DFT results

Within r²SCAN, B2 CsBr is found to have a volume of the conventional unit cell of 80.92 Å³ and a number of formula units Z of 1.